Calculated properties

r²SCAN+rVV10 with HSE06 band edges run on LiC(011) (Immm) on a BaTiO3(100) (P4mm) substrate finished: valence offset (film less substrate) = 0.35 eV, conduction offset (film less substrate) = 1.70 eV
r2SCAN meta-GGA run on Zn6Rh [Cmmm, no. 65] finished: unscreened plasma energy of free electrons = 5.63 eV, least unscreened plasma energy over polarisations = 4.98 eV, lowest plasmon = 13.66 eV, plasmonic quality −ε1/ε2 at 633 nm = 0.07, sunlight absorbed by an opaque piece = 38 %, daylight through a 10 nm film = 29 %
r2SCAN meta-GGA run on elemental mercury (Hg) [R-3m, no. 166] finished: states at the Fermi level = 0.30 per eV per atom
r²SCAN shifted to the HSE06 gap run on SRO (SrRuO3) [Cm, no. 8] finished: refractive index at 589 nm (along b) = 1.41, refractive index at 589 nm (at 3° from a) = 2.22, refractive index at 589 nm (nearly perpendicular to the ab plane) = 5.22